| Formula | Symmetry | Theory | Result |
|---|---|---|---|
| MgBeO$_{2}$ | P3$_{1}$21, trigonal | r2SCAN | cell volume 104.0 Å³; number of formula units Z 3 |
| La$_{2}$YSc$_{3}$O$_{9}$ | P4/mmm, tetragonal | r2SCAN | volume of the conventional unit cell (Z = 1) 195.9 Å³ |
| Rb$_{2}$Po$_{2}$O$_{5}$ | Ima2, orthorhombic | r2SCAN | unit-cell volume 746.3 Å³; number of formula units Z 4 |
| sulvanite-type Cu$_{3}$TaS$_{4}$ | - | PBEsol | unit cell volume 160.6 Å³; number of atoms in the cell 8; volume per atom 20.08 Å³ |
| Ca$_{2}$SiS$_{4}$ | P2$_{1}$/m, monoclinic | PET-OMat-S (machine-learned potential) | unit cell volume (Z = 2) 317.7 Å³; volume per atom 22.70 Å³ |
| ZrPdSi3 | P2/m | r2SCAN | volume of the conventional unit cell (Z = 2) 165.3 Å³ |
| SnSi$_{5}$C$_{2}$ | Cm, monoclinic | MACE-MPA-0 (machine-learned potential) | unit cell volume 263.1 Å³; number of formula units Z 2 |
| α-GeTe | R3m | r2SCAN | unit-cell volume (hexagonal axes) 167.2 Å³; number of formula units Z 3; volume per atom 27.87 Å³ |
| Ni2Ge | P-62m | SOGGA | unit cell volume 102.9 Å³; number of formula units Z 3; volume per atom 11.43 Å³ |
| C$_{2}$H$_{10}$N$_{2}$OSe$_{3}$W | P2$_{1}$/c, monoclinic | HSE06+D3 | cell volume 948.4 Å³; number of atoms in the cell 76 |
| K$_{2}$Ag$_{2}$TiTe$_{4}$ | C222, orthorhombic | r2SCAN+rVV10 | unit-cell volume 576.4 Å³; number of formula units Z 2; volume per atom 32.02 Å³ |
| TiNbAlN | P$\bar{6}$m2, hexagonal | HSE06 | cell volume V 107.3 Å³; number of formula units Z 2; volume per atom 13.42 Å³ |
| TaCu2Al | P4/mmm | r2SCAN | unit cell volume 56.14 Å³; number of formula units Z 1 |
| RbCa$_{2}$Cl$_{5}$ | Immm, orthorhombic | SCAN+rVV10 | unit cell volume (16 atoms) 423.7 Å³; volume per atom 26.48 Å³ |
| MoW$_{2}$S$_{6}$ | Cm, monoclinic | PBE+D3(BJ) | volume of the unit cell 311.5 Å³; number of atoms in the cell 18 |
| TiC | P$\bar{6}$m2, hexagonal | r2SCAN | volume of the unit cell 21.58 Å³; number of formula units Z 1 |
| VWN3 | P-6m2 | r2SCAN | conventional cell volume 51.85 Å³; number of atoms in the cell 5 |
| MgTa$_{2}$O$_{6}$ | Cmmm, orthorhombic | r2SCAN | unit cell volume (Z = 4) 412.9 Å³ |
| LaTaO4 | I41/a | PET-OMat-S (machine-learned potential) | volume of the unit cell 345.9 Å³; number of formula units Z 4 |
| Eu$_{4}$P$_{2}$I$_{3}$ | P$\bar{3}$m1, trigonal | r2SCAN+rVV10 | cell volume V (9 atoms) 297.8 Å³; volume per atom 33.09 Å³ |
| Ca$_{6}$MoW$_{3}$O$_{18}$ | R3, rhombohedral | PBEsol | volume of the unit cell (hexagonal axes, 84 atoms) 1169 Å³ |
| Hf$_{2}$InC MAX phase | - | r2SCAN | unit cell volume 140.7 Å³; number of atoms in the cell 8 |
| Sr$_{2}$Pd$_{4}$BiAsP$_{2}$ | Amm2, orthorhombic | PBEsol | unit-cell volume (20 atoms) 396.9 Å³ |
| Ca$_{2}$B$_{2}$SiO$_{7}$ | P$\bar{4}$2$_{1}$m, tetragonal | PET-OMAD-S (machine-learned potential) | cell volume V (24 atoms) 241.6 Å³ |
| HfSi$_{2}$C$_{3}$ | P3m1, trigonal | MS0 | unit-cell volume 72.70 Å³; number of atoms in the cell 6 |
| Cd2Sb2O7 | Fd-3m | PET-OMat-S+D3(BJ) (machine-learned potential) | volume of the conventional unit cell (88 atoms) 1118 Å³ |
| cubic double perovskite Ba$_{2}$YNbO$_{6}$ | - | PET-OMat-S+D3(BJ) (machine-learned potential) | unit cell volume (40 atoms) 613.2 Å³ |
| Cd3Ga3Sb3SeS2 | Cm | PBE0 | unit cell volume 665.7 Å³; number of formula units Z 2; volume per atom 27.74 Å³ |
| Pb3BPO3 | P63/mmc | SevenNet-0 (machine-learned potential) | unit-cell volume 297.6 Å³; number of atoms in the cell 16 |
| inverse spinel NiFe$_{2}$O$_{4}$ | Imma, orthorhombic | r2SCAN+U, at 300 K with vibrations | volume of the unit cell 294.6 Å³; number of atoms in the cell 28 |
| Cu$_{2}$MnIn | Fm$\bar{3}$m, cubic | revPBE+D3 | unit cell volume (Z = 4) 224.8 Å³ |
| FeB-type TiSi | Pnma | PBEsol | unit cell volume 116.0 Å³; number of formula units Z 4 |